Simulation summary

compound & space group & functional & result \\
\hline
Cs2CuNiCl6 & I4/mmm & r2SCAN+U+rVV10 & Cu quadrupolar coupling magnitude 65.7 MHz; highest Cu NQR frequency 32.9 MHz; EFG Vzz (Ni) -10.4 ×10²¹ V/m²; nickel electric field gradient (EFG) asymmetry parameter 0.00; Ni quadrupolar coupling magnitude 40.8 MHz; highest Ni NQR frequency 20.4 MHz \\
NbMn & Pm-3m & DFT (r2SCAN) & shear modulus μ 106 GPa; Young's modulus (Y) 277 GPa \\
Y4Au2O & P21/m & DFT (r2SCAN) & EFG Vzz (O) 0.57 ×10²¹ V/m²; O quadrupolar coupling magnitude 0.354 MHz; highest O NQR frequency 0.104 MHz \\
LiCeSn2 & Cmcm & DFT (r2SCAN) & nearest-neighbour Li–Sn distance 2.53 Å; nearest-neighbour Ce–Sn distance 3.45 Å \\
La3MnCo8 & R3m & DFT (r2SCAN) & E_f 0.07 eV per atom \\
cubic Laves phase LuIr2(100)/tetragonal TiAl3(112) & - & r2SCAN+rVV10 & ideal work of separation (W_sep) 4.03 J m⁻²; shortest interatomic distance across the interface 2.41 Å; contact potential difference V_CPD 0.62 eV \\
TiCo2Ge & Fm-3m & DFT-PBEsol & lowest Γ-point phonon frequency excluding acoustic modes (imaginary reported as negative) 215.1 cm⁻¹ \\
TlScCr2O8 & P-3m1 & hybrid DFT (HSE06) & calculated energy gap 3.70 eV \\